Crystal  Symmetry  Method  Remark  Total magnetic moment per formula unit [μB]
GaSCl  Pca21  PBE  -  0.00
Sr2Fe2OSe2F2  I4/mmm  PBEsol+SOC  other calculations of this phase find no net moment  7.98